First-principles data

Formula & Space group & Functional & Result \\
\hline
InScS₂ & R-3m, rhombohedral & DFT-LDA & unit cell volume (hexagonal axes, Z = 3) 249.5 Å³ \\
Nb2TaMo & Fm-3m & HSEsol & unit cell volume 267.9 Å³; number of atoms in the cell 16; volume per atom 16.74 Å³ \\
HfTiAu2 & P4mm & r2SCAN meta-GGA & unit cell volume 72.27 Å³; number of formula units Z 1 \\
Ga₃In₂N₅ & I-4m2, tetragonal & r2SCANh & unit cell volume 256.7 Å³; number of formula units Z 2 \\
GaSc₃N₄ & R-3m, rhombohedral & SevenNet-l3i5 (machine-learned potential) & unit cell volume (hexagonal axes) 266.2 Å³; number of formula units Z 3 \\
SnZnTl₂Te₄ & I-42m, tetragonal & r2SCAN+rVV10 & unit cell volume (Z = 2) 504.8 Å³; volume per atom 31.55 Å³ \\
ordered In₂BiSe₀.₇₅S₀.₂₅ & C222, orthorhombic & HISS & unit cell volume (32 atoms) 866.3 Å³ \\
Ag₃NiY₂ & Pmm2, orthorhombic & r2SCAN meta-GGA & unit cell volume 125.5 Å³; number of formula units Z 1; volume per atom 20.91 Å³ \\
ZnYAsO & P4/nmm, tetragonal & MACE-MPA-0 (machine-learned potential) & unit cell volume 139.0 Å³; number of atoms in the cell 8 \\
HfSrSi₂O₇ & P2₁/c, monoclinic & r2SCAN meta-GGA & unit cell volume 583.0 Å³; number of atoms in the cell 44 \\
Ti₂CoMgO₆ & R3, rhombohedral & PET-OMat-S (machine-learned potential) & unit cell volume (hexagonal axes, Z = 3) 316.8 Å³ \\
CrSrF₆ & R-3m, rhombohedral & GGA-PBEsol & unit cell volume (hexagonal axes) 297.6 Å³; number of formula units Z 3; volume per atom 12.40 Å³ \\
CaCd2ZnO4 & P3m1 & MACE-MPA-0 (machine-learned potential) & unit cell volume 128.9 Å³; number of atoms in the cell 8; volume per atom 16.11 Å³ \\
LaSF & P-6m2 & PBEsol+D3(BJ) & unit cell volume 56.20 Å³; number of atoms in the cell 3; volume per atom 18.73 Å³ \\
Mg2Co3Ni3C2 & P4mm & PET-OMat-S (machine-learned potential) & unit cell volume (10 atoms) 108.6 Å³; volume per atom 10.86 Å³ \\
Sc2Br4ICl & Cm & r2SCAN+D3(BJ) & unit cell volume 500.3 Å³; number of formula units Z 2; volume per atom 31.27 Å³ \\
Cu₄PdLa & Cmmm, orthorhombic & r2SCAN meta-GGA & unit cell volume (Z = 2) 191.2 Å³ \\
CSi7 & R3 & GGA-PBEsol & unit cell volume (hexagonal axes, Z = 3) 373.4 Å³ \\
Co₄Mo₃W & P-6m2, hexagonal & GGA-PBE & unit cell volume 106.4 Å³; number of formula units Z 1; volume per atom 13.30 Å³ \\
Be₃Sr₃SbAs₂H₃ & R3, rhombohedral & GGA-PBEsol & unit cell volume (hexagonal axes) 599.1 Å³; number of atoms in the cell 36 \\
Bi₂SnGa & Fm-3m, cubic & AM05 & unit cell volume (16 atoms) 421.9 Å³ \\
NaCoCrF6 & P-31c & r2SCAN+U & unit cell volume 227.0 Å³; number of formula units Z 2; volume per atom 12.61 Å³ \\
CdTe (cadmium(II) telluride) & P4₂/mnm, tetragonal & r2SCAN meta-GGA & unit cell volume 297.0 Å³; number of formula units Z 4 \\
Hf5ZnSn3 & P63/mcm & r2SCAN meta-GGA & unit cell volume (18 atoms) 369.5 Å³ \\
MoW₂NbS₈ & P-6m2, hexagonal & DFT-LDA & unit cell volume (Z = 1) 206.3 Å³ \\
orthorhombic silicon monophosphide & Cmc2₁, orthorhombic & HSEsol & unit cell volume (Z = 24) 998.4 Å³; volume per atom 20.80 Å³ \\
La2SiO5 & C2/c & r2SCAN meta-GGA & unit cell volume (Z = 8) 986.9 Å³ \\
CdO (cadmium monoxide) & P4₂/mnm, tetragonal & HSE06 hybrid DFT & unit cell volume (Z = 4) 136.5 Å³ \\
Sn₄Pd₃ & C2/m, monoclinic & GGA-PBEsol & unit cell volume (Z = 2) 282.7 Å³; volume per atom 20.20 Å³ \\
bcc indium metal & - & r2SCAN+rVV10 & unit cell volume 52.10 Å³; number of atoms in the cell 2; volume per atom 26.05 Å³ \\
C16H11AgN4O3 & P-1 & r2SCAN+rVV10 & unit cell volume 744.1 Å³; number of formula units Z 2; volume per atom 10.63 Å³ \\
Sn₇TiMg₈N₁₆ & R-3m, rhombohedral & r2SCAN meta-GGA & unit cell volume (hexagonal axes) 1060 Å³; number of formula units Z 3 \\